First-principles data

r²SCAN+rVV10 predicts that Lu2CBr2 (P-3m1) has an electron effective mass of 0.47 m0. r²SCAN+rVV10 gives C<sub>11</sub>H<sub>9</sub>N<sub>3</sub>O<sub>2</sub>S (#4) an electron effective mass of 4.60 m0.